DFT results

Calculations on triclinic Mg2Mn3O7 (magnesium manganese oxide) in P-1 with r2SCAN+U yield a C44 of 74.6 GPa, a C55 of 63.2 GPa, a C66 of 84.8 GPa, a C14 of 1.4 GPa, a C15 of 11.3 GPa and a C16 of 10.5 GPa.